Simulation summary

Calculations on Sr2Au4Zn3Ga (space group No. 115) with r²SCAN yield a volume of 21.3 Å³/atom.
Calculations on holes in Ba3YRhO6 (space group R-3c) with r2SCAN+SOC (remark: The holes are so heavy that they may hop rather than move in bands, which the calculation assumes) yield a S (900 K, doping 1e+18 cm⁻³) of 873 μV/K, a S (900 K, doping 1e+19 cm⁻³) of 675 μV/K, a S (900 K, doping 1e+20 cm⁻³) of 476 μV/K and a S (900 K, doping 1e+21 cm⁻³) of 279 μV/K.
Experiment gives B4C (R-3m) a static permittivity of 10 (rhombohedral). With r²SCAN, we obtain for rhombohedral boron carbide an ε(0) of 8.7.
Calculations on TiMnCo2Ir2Ga2 (space group No. 115) with r²SCAN yield a μ_Ti of -0.32 μB, a μ_Mn of 3.38 μB, a μ_Co of 1.28 μB and a μ_Ir of 0.06 μB.
Calculations on La on Sr's site in Sr2NbN3 (space group C2/c) (site 8f at 0.23 0.12 0.42, in the growth that favours it most) with r2SCAN with HSE06 band edges yield a charge-state +1 formation energy (EF at the VB maximum) of -2.41 eV and a charge-state -1 formation energy (EF at the VB maximum) of 3.48 eV.
Calculations on TiZr2SSe5 (space group P3m1) with r2SCAN+rVV10 yield a volume of 24.1 Å³/atom.
Calculations on Si2CGe (space group No. 156) (+2.4% biaxial strain in the (0001) plane, other dimensions held) with PBEsol yield an intrinsic resistivity at 300 K of 73.7 μΩ·cm.
Calculations on BaMn2NAs (space group No. 107) with v2-sregTM yield a magnetization M of 0.57 μB per atom.
With r2SCAN with HSE06 band edges, we obtain for a P(Dy) center in cubic dysprosia (site 24d at 0.28 0 0.25, in the growth that favours it most) (remark: further charges may be stable) a ΔHf (EF = E_VBM + Eg/2) of 1.64 eV.
In experiments on InP (F-43m), the band gap is 1.35 eV (300 K). Calculations on indium phosphide (space group No. 216) with HSE06 yield a calculated band gap with SOC of 1.39 eV.
With r²SCAN, we obtain for TiSi2N4 (space group No. 11) a magnetization M of 0.00 μB per atom.
With HSE06, we obtain for the (100) facet of orthorhombic TbVO3 (outermost layer 2 O, subsurface Tb, from the bulk band edges) (remark: 4f levels left out) a valence band maximum below the vacuum level of 4.94 eV.
With r²SCAN, we obtain for DyCu2Ge2 (space group No. 139) a bulk elastic modulus of 113 GPa.
With r2SCAN+rVV10, we obtain for KGaPaBr6 (space group No. 163) a Pa spin moment magnitude (with SOC) of 0.90 μB and a total spin magnetization with SOC of 0.93 μB per formula unit.
With r²SCAN, we obtain for ZrGa (space group No. 141) an occupation n_4d per Zr atom of 3.0, a normalized first moment of the occupied Zr 4d projected density of states about EF of -1.49 eV, an occupation n_4s per Ga atom of 1.0, a normalized first moment of the occupied Ga 4s projected density of states about EF of -6.60 eV, an occupation n_4p per Ga atom of 2.4 and a normalized first moment of the occupied Ga 4p projected density of states about EF of -2.33 eV.
With r²SCAN, we obtain for CaPdIn2 (space group No. 63) an intrinsic resistivity at 300 K of 15.8 μΩ·cm.